Simulation summary

formula	space group	method	remark	result
YSc2In3Se6	C2/m	r2SCAN with spin–orbit coupling	The undoped crystal's own electrons and holes change the coefficient by 10 μV/K or more up to 10¹⁸ per cm³ at 600 K and up to 10¹⁹ at 900 K, and the second set's often at heavier doping and lower temperature too. Those values hang on the gap, and on giving electrons and holes the same relaxation time. r2SCAN usually makes a gap too narrow	undoped Seebeck coefficient (best conducting, 300 K) 764 μV/K; undoped Seebeck coefficient (best conducting, 600 K) 402 μV/K; undoped Seebeck coefficient (best conducting, 900 K) 283 μV/K; undoped Seebeck coefficient (second, 300 K) 102 μV/K; undoped Seebeck coefficient (second, 600 K) 49 μV/K; undoped Seebeck coefficient (second, 900 K) 44 μV/K
Ca5Ga2Sb6	Pbam	HSE06 with spin–orbit coupling	-	undoped Seebeck coefficient (a, 300 K) 53 μV/K; undoped Seebeck coefficient (a, 600 K) 68 μV/K; undoped Seebeck coefficient (a, 900 K) 60 μV/K; undoped Seebeck coefficient (b, 300 K) -407 μV/K; undoped Seebeck coefficient (b, 600 K) -257 μV/K; undoped Seebeck coefficient (b, 900 K) -197 μV/K
PtSnS4	P2/m	HSE06 with spin–orbit coupling	-	undoped Seebeck coefficient (900 K) -154 μV/K
KCdSb	P4/nmm	HSE06 with spin–orbit coupling	-	undoped Seebeck coefficient (a, 300 K) -94 μV/K; undoped Seebeck coefficient (a, 600 K) -83 μV/K; undoped Seebeck coefficient (a, 900 K) -70 μV/K
ZrSe3	P21/m	r2SCAN with spin–orbit coupling	The undoped crystal's own electrons and holes change the coefficient by 10 μV/K or more up to 10¹⁸ per cm³ at 600 K and up to 10¹⁹ at 900 K, and the second set's often at heavier doping and lower temperature too. Those values, of which some even have their sign reversed, hang on the gap, and on giving electrons and holes the same relaxation time. r2SCAN usually makes a gap too narrow. HSE06 gives these bands a gap of 0.93 eV	undoped Seebeck coefficient (best conducting, 300 K) -1058 μV/K; undoped Seebeck coefficient (best conducting, 600 K) -633 μV/K; undoped Seebeck coefficient (best conducting, 900 K) -487 μV/K; undoped Seebeck coefficient (second, 300 K) 1056 μV/K; undoped Seebeck coefficient (second, 600 K) 598 μV/K; undoped Seebeck coefficient (second, 900 K) 442 μV/K
Bi2Ge2Se5	P-3m1	HSE06 with spin–orbit coupling	-	undoped Seebeck coefficient (600 K) 87 μV/K
Ag2HgGeTe4	I-4	HSE06 with spin–orbit coupling	-	undoped Seebeck coefficient (300 K) -424 μV/K; undoped Seebeck coefficient (600 K) -205 μV/K; undoped Seebeck coefficient (900 K) -127 μV/K
Sr5As2P6	C2/m	r2SCAN with spin–orbit coupling	The undoped crystal's own electrons and holes change the coefficient by 10 μV/K or more up to 10¹⁸ per cm³ at 900 K, and the second set's often at heavier doping and lower temperature too. Those values hang on the gap, and on giving electrons and holes the same relaxation time. r2SCAN usually makes a gap too narrow. HSE06 gives these bands a gap of 1.70 eV	undoped Seebeck coefficient (best conducting, 900 K) -301 μV/K; undoped Seebeck coefficient (second, 900 K) -378 μV/K; undoped Seebeck coefficient (third, 900 K) -199 μV/K